r²SCAN predicts that Al2TeS4 [No. 87] has a highest phonon frequency ω_max of 531 cm-1, a ⟨ωph⟩ of 247 cm-1, a first-moment Debye temperature of 474 K, a max. phononic bandgap width of 34 cm-1, a vibrational zero-point energy of 46.0 meV atom⁻¹ and a constant-volume specific heat capacity at 298 K of 0.489 J/(g K).
r²SCAN gives Ga8Pt3Ca3 [No. 71] a calculated energy gap including spin-orbit interaction of 0.00 eV.